the (0001) Ba₇I₂F₁₂ surface (#174) was studied in r2SCAN, where its surface energy per unit area equals 0.48 J m-2.

the (110) Ca(BrO₃)₂·H₂O surface (#14) was studied in r2SCAN, where its surface energy per unit area equals 0.33 J m-2.

Within r2SCAN+rVV10, the (001) Ca₂Sr₂As₂O surface (#139) (terminated by Sr over As) is found to have a surface energy per unit area of 0.61 J m-2.

Within r2SCAN, the (011) Cu₄Y₃Ge₄ surface (#71) is found to have a surface energy per unit area of 1.36 J m-2.

The (310) surface of OsAl (Pm-3m) was studied in r2SCAN, where its surface energy per unit area equals 2.83 J m-2.

Within r2SCAN+rVV10, the (100) PdNbKTe₃ surface (#11) (terminated by K over Te) is found to have a surface energy per unit area of 0.42 J m-2.

Within LDA, the (11-20) surface of TiCuAl2 (R-3m) (7.1 Å film) (remark: doubtful: it includes the strain energy of another functional's geometry) is found to have a surface energy per unit area of 1.48 J m-2.

the (111) SnMgCaS₄ surface (#26) was studied in r2SCAN+rVV10, where its surface energy per unit area equals 0.79 J m-2.

Within r2SCAN+rVV10, the (111) η-Fe₃Nb₃N surface (#227) is found to have a surface energy per unit area of 2.70 J m-2.

Within r2SCAN, the (121) InY₆Si₂ surface (#71) is found to have a surface energy per unit area of 1.19 J m-2.

Within r2SCAN, the (110) AlOs₄Si₃ surface (#123) is found to have a surface energy per unit area of 2.19 J m-2.

Within PBEsol, the (100) surface of AlTi7N8 (Fm-3m) is found to have a surface energy per unit area of 1.51 J m-2.

The (001) surface of GdIn13TeSe20 (P1) was studied in r2SCAN+rVV10, where its surface energy per unit area equals 0.13 J m-2.

Within r2SCAN, the (10-10) surface of MoN (P63/mmc) is found to have a surface energy per unit area of 2.22 J m-2.

The (110) surface of RhPtNiGa (F-43m) (8.4 Å film) was studied in PET-OMat-S (machine-learned potential), where its surface energy per unit area equals 1.49 J m-2.

Within r2SCAN+U, the (011) alpha-CuN₂O₆ surface (remark: may be polar) is found to have a surface energy per unit area of 0.28 J m-2.